First-principles data

With r2SCAN+U+rVV10, we obtain for Mn<sub>5</sub>O<sub>8</sub> in C2/m a unit-cell volume (Z = 2) of 270.4 Å³ and a volume per atom of 10.40 Å³.
With GGA-PBE, we obtain for wurtzite CdS a conventional cell volume of 104.4 Å³, a number of atoms in the cell of 4 and a volume per atom of 26.11 Å³.
Calculations on Al<sub>2</sub>SSe<sub>2</sub> in Imm2 with HSE06 hybrid DFT yield a unit cell volume (10 atoms) of 244.8 Å³.
Calculations on Fe<sub>2</sub>MnAl in P4/mmm with r2SCAN meta-GGA yield a unit cell volume of 51.40 Å³ and a number of atoms in the cell of 4.
Calculations on hcp Al in P63/mmc with GGA-PBEsol yield a volume of the conventional unit cell of 32.78 Å³ and a number of atoms in the cell of 2.
With HSE06 hybrid DFT, we obtain for VAgGa<sub>2</sub> in P4/mmm a unit cell volume of 60.68 Å³, a number of atoms in the cell of 4 and a volume per atom of 15.17 Å³.
Calculations on Sc<sub>3</sub>CoPt<sub>2</sub> in P4/mmm with MACE-MPA-0 (machine-learned potential) yield a unit-cell volume (Z = 1) of 101.9 Å³.
With r2SCAN meta-GGA, we obtain for YAuNi in Imma a unit cell volume of 215.6 Å³ and a number of atoms in the cell of 12.
With r2SCAN meta-GGA, we obtain for In<sub>2</sub>GaP<sub>3</sub> in Immm a unit cell volume (Z = 2) of 233.4 Å³.
With r2SCAN meta-GGA, we obtain for Ni<sub>2</sub>PtSi in I4/mcm a volume of the conventional unit cell of 191.2 Å³ and a number of formula units Z of 4.
With r2SCAN meta-GGA, we obtain for MgRuP in P-62m a unit cell volume (Z = 3) of 127.3 Å³.
With PET-MAD-S 1.6 (machine-learned potential), we obtain for InAlPAs in R3m a unit cell volume (hexagonal axes) of 291.5 Å³ and a number of formula units Z of 3.
Calculations on Na<sub>3</sub>Ti<sub>14</sub>N<sub>18</sub> in C2/m with r2SCAN meta-GGA yield a unit cell volume of 693.7 Å³ and a number of formula units Z of 2.
Calculations on type-I clathrate K<sub>4</sub>Si<sub>23</sub> with r2SCAN+D4 yield a unit cell volume of 1081 Å³ and a number of atoms in the cell of 54.
With r2SCAN meta-GGA, we obtain for UAsS in P4/nmm a volume of the conventional unit cell of 128.6 Å³ and a number of atoms in the cell of 6.
With r2SCAN meta-GGA, we obtain for Sr<sub>2</sub>Ag<sub>5</sub>Ga<sub>3</sub> in P-4m2 a cell volume V (Z = 1) of 221.2 Å³.
With GGA-PBEsol, we obtain for Cu<sub>3</sub>Mg<sub>4</sub>HfO<sub>12</sub> in Im-3 a unit cell volume of 394.8 Å³ and a number of atoms in the cell of 40.
With r2SCAN+SOC, we obtain for Zr<sub>3</sub>C in C2/m a unit cell volume (Z = 2) of 154.5 Å³.
With WC, we obtain for Rb<sub>3</sub>KO<sub>2</sub> in P-4m2 a cell volume V of 144.8 Å³ and a number of formula units Z of 1.
Calculations on VIrPt<sub>2</sub> in P4/mmm with r2SCAN meta-GGA yield a cell volume V (Z = 1) of 57.68 Å³.
With PBE+U, we obtain for LaCuOS in P4/nmm a cell volume of 140.8 Å³, a number of formula units Z of 2 and a volume per atom of 17.60 Å³.
With PET-OMat-S (machine-learned potential), we obtain for In<sub>3</sub>Al<sub>2</sub>GaN<sub>6</sub> in C2/m a volume of the unit cell (Z = 2) of 262.7 Å³.
Calculations on Cu<sub>2</sub>FeAlO<sub>5</sub> in P2/c with r2SCAN+U yield a cell volume V of 707.8 Å³, a number of formula units Z of 8 and a volume per atom of 9.830 Å³.
With r2SCANh, we obtain for Ra3Ge4Se in I4/mcm a volume of the unit cell (Z = 4) of 1086 Å³.